monoclinic BiMg$_6$Sb$_3$ (Cm) / PET-OMAD-S (machine-learned potential) / unit cell volume (Z = 2): 522.7 Å³
δ1-MoN / GGA-PBE / unit cell volume: 20.30 Å³ / number of formula units Z: 1
hexagonal CuO$_3$Sc (P6$_3$/mmc) / r²SCAN+rVV10 / unit cell volume: 106.7 Å³ / number of atoms in the cell: 10
TiPt3S3Se5 (P3m1) / r²SCAN+D3(BJ) / unit cell volume (12 atoms): 247.6 Å³
tetragonal ordered Sn$_{0.75}$Ge$_{0.25}$ (P$\bar{4}$m2) / r²SCAN / unit cell volume: 128.2 Å³ / number of atoms in the cell: 4
L10 CoNi / PET-OMat-S (machine-learned potential) / unit cell volume (2 atoms): 21.65 Å³ / volume per atom: 10.82 Å³
tetragonal Ba$_2$NbO$_6$Tl (I4/m) / rVV10 / unit cell volume: 311.7 Å³ / number of formula units Z: 2
cubic O$_6$RuScSr$_2$ (Fm$\bar{3}$m) / GGA-PBEsol (remark: not the ground state) / unit cell volume: 500.4 Å³ / number of formula units Z: 4 / volume per atom: 12.51 Å³
rhombohedral F$_3$Lu$_3$SSe$_2$ (R32) / PET-MAD-S 1.6+D3(BJ) (machine-learned potential) / unit cell volume (hexagonal axes): 450.4 Å³ / number of atoms in the cell: 27 / volume per atom: 16.68 Å³
orthorhombic Au$_2$CoFe$_6$ (Immm) / r²SCAN / unit cell volume: 238.1 Å³ / number of formula units Z: 2
Heusler Co$_2$MnSi (Fm$\bar{3}$m) / r²SCAN / unit cell volume (Z = 4): 175.7 Å³ / volume per atom: 10.98 Å³
tetragonal BeCaMnP$_2$ (P4/nmm) / r²SCAN / unit cell volume: 171.0 Å³ / number of formula units Z: 2
orthorhombic NiPtW$_2$ (Pmmm) / GGA-PBE / unit cell volume: 58.42 Å³ / number of formula units Z: 1 / volume per atom: 14.60 Å³
orthorhombic CuP$_3$Si$_4$ (Amm2) / r²SCAN / unit cell volume (16 atoms): 294.7 Å³ / volume per atom: 18.42 Å³
orthorhombic Cl$_5$Cs$_2$MgTl (Immm) / r²SCAN+rVV10 / unit cell volume (Z = 2): 569.5 Å³
Zr2Ni2Zn3 (C2/m) / r²SCAN / unit cell volume (14 atoms): 214.8 Å³ / volume per atom: 15.34 Å³
cubic FePd (Pm$\bar{3}$m) / r²SCAN (remark: not the ground state) / unit cell volume: 28.08 Å³ / number of atoms in the cell: 2
B2 AlPd (Pm$\bar{3}$m) / EAM (force field) / unit cell volume: 32.17 Å³ / number of atoms in the cell: 2 / volume per atom: 16.09 Å³
monoclinic Ag$_3$Br$_7$Hf (Cm) / GGA-PBEsol / unit cell volume: 709.8 Å³ / number of formula units Z: 2
cubic CuHf$_2$ (Fd$\bar{3}$m) / RPBE / unit cell volume (24 atoms): 515.2 Å³ / volume per atom: 21.47 Å³
hexagonal Mo$_2$Si$_3$Zr$_3$ (P6$_3$/mcm) / GGA-PBE / unit cell volume: 273.7 Å³ / number of atoms in the cell: 16
orthorhombic BeLi$_2$Si$_5$ (P2$_1$2$_1$2$_1$) / r²SCAN / unit cell volume (32 atoms): 528.6 Å³ / volume per atom: 16.52 Å³
CaF2 (Fm-3m) / GGA-PBEsol / unit cell volume (Z = 4): 159.7 Å³
rhombohedral AlO$_3$Y (R$\bar{3}$c) / GGA-PBEsol / unit cell volume (hexagonal axes): 302.1 Å³ / number of atoms in the cell: 30 / volume per atom: 10.07 Å³